Computed values

Li47 N11 Te7 (P1) by r²SCAN → unit cell volume (Z = 1) 830.0 Å³
Cu2 Mn5 Nd1 O12 (Immm) by r²SCAN → unit-cell volume (Z = 2) 392.8 Å³, volume per atom 9.820 Å³
Al5 Ru6 Ta1 (Cmmm) by MACE-MPA-0 (machine-learned potential) → volume of the unit cell (24 atoms) 337.8 Å³
barium trisulfide (Aea2) by GGA-PBEsol → volume of the conventional unit cell (Z = 4) 432.8 Å³
Cd3 Fe2 Ru1 (P4/mmm) by r²SCAN → volume of the unit cell (Z = 1) 99.12 Å³
Ir1 Pt6 Rh5 (Immm) by r²SCAN → unit cell volume 348.7 Å³, number of formula units Z 2, volume per atom 14.53 Å³
defect chalcopyrite HgIn2Te4 (I-4) by HSEsol → unit cell volume 482.0 Å³, number of atoms in the cell 14
Co6 Ni1 Pt2 (C2/m) by GGA-PBEsol → unit cell volume (Z = 2) 207.8 Å³, volume per atom 11.54 Å³